- N2 O1 Si2 (Cmc21), evaluated at temperature T = 600 K: r²SCAN cubic anharmonicity of the forces at classical thermal amplitudes as a percentage of the harmonic term 16, 100 × τ_4ph⁻¹/τ_total⁻¹ for heat-carrying modes 11, coherence contribution to lattice thermal conductivity in percent 1